tetragonal Cr2TiO4 (I41/amd, no. 141) (temp. 600 K) was studied in r2SCAN+U, where its third-order anharmonic force in classically sampled thermal configurations as a percent of the harmonic force equals 25, its four-phonon percentage of the total scattering rate of heat-carrying phonons equals 31 and its percentage contribution of tunneling to thermal conductivity equals 18.
Within r²SCAN, orthorhombic Y2GeO5 (Pnma, no. 62) (temp. 300 K) is found to have a third-order anharmonic force in classically sampled thermal configurations as a percent of the harmonic force of 14, a four-phonon percentage of the total scattering rate of heat-carrying phonons of 3 and a percentage contribution of tunneling to thermal conductivity of 6.
Within r²SCAN, HP-KB3O5 (temp. 300 K) is found to have a third-order anharmonic force in classically sampled thermal configurations as a percent of the harmonic force of 11, a four-phonon percentage of the total scattering rate of heat-carrying phonons of 16 and a percentage contribution of tunneling to thermal conductivity of 20.
Within r2SCAN+rVV10, tetragonal Cu2GaAlTe4 (I-42m, no. 121) (temp. 300 K) is found to have a third-order anharmonic force in classically sampled thermal configurations as a percent of the harmonic force of 20, a four-phonon percentage of the total scattering rate of heat-carrying phonons of 18 and a percentage contribution of tunneling to thermal conductivity of 1.
tetragonal Ca5Bi3F (I4/mcm, no. 140) (temp. 300 K) was studied in r2SCAN+rVV10, where its third-order anharmonic force in classically sampled thermal configurations as a percent of the harmonic force equals 19, its four-phonon percentage of the total scattering rate of heat-carrying phonons equals 10 and its percentage contribution of tunneling to thermal conductivity equals 15.
orthorhombic Zn2GaTaN4 (Pmn21, no. 31) (temp. 600 K) was studied in r²SCAN, where its third-order anharmonic force in classically sampled thermal configurations as a percent of the harmonic force equals 22, its four-phonon percentage of the total scattering rate of heat-carrying phonons equals 11 and its percentage contribution of tunneling to thermal conductivity equals 2.
monoclinic CuPdTeO6 (C2/c, no. 15) (temp. 300 K) was studied in r²SCAN, where its third-order anharmonic force in classically sampled thermal configurations as a percent of the harmonic force equals 13, its four-phonon percentage of the total scattering rate of heat-carrying phonons equals 12 and its percentage contribution of tunneling to thermal conductivity equals 3.
Sr2BiMnS5 (Cmc21) (at 300 K) was studied in r²SCAN, where its third-order anharmonic force in classically sampled thermal configurations as a percent of the harmonic force equals 21, its four-phonon percentage of the total scattering rate of heat-carrying phonons equals 10 and its percentage contribution of tunneling to thermal conductivity equals 27.
Within r²SCAN, hexagonal Li2O2 (P-6m2, no. 187) (temp. 300 K) is found to have a third-order anharmonic force in classically sampled thermal configurations as a percent of the harmonic force of 28, a four-phonon percentage of the total scattering rate of heat-carrying phonons of 20 and a percentage contribution of tunneling to thermal conductivity of 9.
Within r²SCAN, orthorhombic Li2B3O4F3 (P212121, no. 19) (temp. 300 K) is found to have a third-order anharmonic force in classically sampled thermal configurations as a percent of the harmonic force of 13.
Within r2SCAN+U, ZnCo2F6 (P-31m) (at 300 K) is found to have a third-order anharmonic force in classically sampled thermal configurations as a percent of the harmonic force of 22, a four-phonon percentage of the total scattering rate of heat-carrying phonons of 7 and a percentage contribution of tunneling to thermal conductivity of 7.
triclinic MnInCr2O6 (P1, no. 1) (temp. 300 K) was studied in r2SCAN+U, where its third-order anharmonic force in classically sampled thermal configurations as a percent of the harmonic force equals 15, its four-phonon percentage of the total scattering rate of heat-carrying phonons equals 2 and its percentage contribution of tunneling to thermal conductivity equals 3.